First-principles data

compound  space group  case  method  result
ZnBeSi₂N₄  I4̄, tetragonal  Al(Be) defect, in the growth environment that most promotes this defect  r2SCAN with HSE06 band edges  E_f(q = +1, EF = E_VBM) -2.81 eV; E_f(q = 0, EF = E_VBM) 1.90 eV
SrCuAs  P6₃/mmc, hexagonal  Cu(Sr) defect, in the growth environment that most promotes this defect  r2SCAN with HSE06 band edges  E_f(q = 0, EF = E_VBM) 1.11 eV; E_f(q = -1, EF = E_VBM) 1.12 eV